First-principles data

CuCr3O8 (C2/m) by r²SCAN+U → average on-site harmonic force constant for copper 97 N/m, average on-site harmonic force constant for chromium 679 N/m, average on-site harmonic force constant for oxygen 247 N/m
Al1 Zn5 Zr6 (Immm, #71) by r2SCAN meta-GGA → reflectance (λ = 450 nm) 55 %, reflectance (λ = 550 nm) 58 %, reflectance (λ = 633 nm) 57 %, reflectance (λ = 650 nm) 56 %
Cu1 Hf1 In1 S3 (P2<sub>1</sub>/m, #11) by r2SCAN meta-GGA → occupation n_3p per S atom 4.7, VBM-referenced center of mass of the occupied S 3p partial DOS -3.57 eV
amorphous In78Ga22 oxide by r²SCAN+rVV10 (remark: a learned potential made the glass) → minimum thermal conductivity at 300 K (Cahill-Pohl model) 0.89 W/m-K, Cahill-Pohl minimum thermal conductivity at high temperature 0.99 W/m-K, longitudinal sound speed c<sub>L</sub> 4.88 km s⁻¹, S-wave velocity 2.48 km s⁻¹
Ba2 H1 O9 V3 (P2<sub>1</sub>/m, #11) by r²SCAN+U → average volume of barium atoms by Bader partitioning 23.3 Å³, average volume of vanadium atoms by Bader partitioning 7.6 Å³, average volume of oxygen atoms by Bader partitioning 14.9 Å³, average volume of hydrogen atoms by Bader partitioning 1.6 Å³
bismuth manganite (C2/c, #15), at T = 300 K by r²SCAN+U → κ<sub>ph</sub> 2.4 W/m-K, lattice thermal conductivity κ<sub>l</sub> in the absence of isotopic disorder 2.4 W/m-K, lattice thermal conductivity at a grain size of 100 nm 2.0 W/m-K, lattice thermal diffusivity α<sub>L</sub> 0.88 mm²/s, isochoric heat capacity Cv 2.73 MJ/(m³ K), heat-capacity-weighted mean anharmonic linewidth relative to frequency (%) 3.7
Al3 Co2 Pd1 (P4/mmm, #123) by r2SCAN meta-GGA → stiffness matrix element C<sub>11</sub> 268 GPa, stiffness matrix element C<sub>12</sub> 124 GPa, stiffness matrix element C<sub>13</sub> 131 GPa, stiffness matrix element C<sub>33</sub> 255 GPa, stiffness matrix element C<sub>44</sub> 126 GPa, stiffness matrix element C<sub>66</sub> 128 GPa
As1 Cd1 Ge1 P1 (Cc, #9), at T = 300 K by r2SCAN meta-GGA → cubic force at classical thermal amplitudes (% of harmonic) 17, percentage of the inverse lifetime of heat-carrying phonons due to four-phonon collisions 11, tunnelling contribution as a percentage of thermal conductivity 1